First-principles data

Compound, Space group, System, lab value, Functional, Remark, Result
9R-caesium nickel fluoride, -, -, "CsNiF3 (phase not stated): saturation moment per atom 0.12 μB (4.2 K, not the form ordering near 2.7 K)", r2SCAN+U, -, net magnetization 0.00 Bohr magnetons per atom
GaTb₃O₆, No. 36, 600 K, -, DFT-r2SCAN, -, lattice component of thermal conductivity (κl) 3.0 W/m·K; lattice contribution to thermal conductivity in the isotopically pure limit 3.0 W/m·K; lattice thermal conductivity κL for 100 nm grains 2.3 W/m·K; lattice component of thermal diffusivity 1.0 mm²/s; isochoric volumetric heat capacity 2.89 MJ/(m³ K); heat-capacity-weighted anharmonic phonon linewidth as a percentage of frequency 4.1
(100) Y₅SiSe₄ surface, No. 87, t_film = 18.1 Å, -, DFT-HSE06, -, calculated bandgap energy 0.00 eV
TiZr₂N₄, No. 12, -, -, DFT-r2SCAN, -, V/N 12.0 Å³ per atom
calcium magnesium silicide, No. 11, -, -, DFT-r2SCAN, -, ratio of bulk to shear moduli (K/G) 1.17; vl 7.13 km/s; shear-wave speed cs 4.51 km/s; Debye-averaged speed of sound 4.96 km/s; Debye temp. 521 K; theoretical minimum κL 1.1 W/m·K
Au₂AgMg₃Y₃, No. 189, -, -, DFT-r2SCAN, -, density of states at the Fermi level with spin-orbit coupling 0.67 per eV per atom
ordered Hf₀.₅Zr₀.₅Ge, No. 11, superlattice period 4 + 4, -, vdW-DF3-opt1, doubtful: it includes the strain energy of another functional's geometry, ΔHf -0.78 eV/atom
ZnCa₂Ba, No. 123, -, -, DFT-r2SCAN, -, Vzz at the Ba nucleus -13.4 ×10²¹ V/m²; EFG asymmetry (Ba) 0.00; unsigned quadrupole coupling constant (QCC) of Ba 76.4 MHz; Ba NQR frequency ν_NQR (highest line) 38.2 MHz
ordered Ge₀.₅Si₀.₅S₂, No. 82, "S monovacancy, in the growth regime where the defect forms most readily", -, r2SCAN with HSE06 band edges, -, ΔHf (EF = E_VBM + Eg/2) 1.40 eV
Eu₄AmO₁₀B₃, No. 8, "neutral Am monovacancy, americium-rich environment", -, DFT-r2SCAN, -, unrelaxed defect formation energy 5.28 eV
(101) gold sesquioxide surface, No. 43, "terminated by O over Au, from the bulk band edges", -, DFT-HSE06, -, surface electron affinity χ 4.92 eV
K3PrTm2Te6, C2/m, -, -, DFT-HSE06, 4f levels left out, "calculated lowest direct bandgap 2.58 eV; calculated SOC-corrected band gap 1.62 eV; calculated direct gap Eg,dir with spin-orbit coupling included 2.45 eV"
AlAgPdHf, No. 216, -, -, HISS, -, frequency of the lowest Γ-point optical mode (negative values denote imaginary frequencies) 100.2 cm⁻¹
PtFe₈, No. 139, -, -, DFT-r2SCAN, -, G 72 GPa; modulus of elasticity in tension 192 GPa
PbSr₂Ge₂, No. 65, -, -, DFT-r2SCAN, -, reflectance (λ = 450 nm) 42 %; reflectance (λ = 550 nm) 39 %; reflectance (λ = 633 nm) 38 %; reflectance (λ = 650 nm) 38 %
langasite-type TaFe₃Sr₃Si₂O₁₄, -, -, -, r2SCAN+U, -, Weiss temperature θW -128 K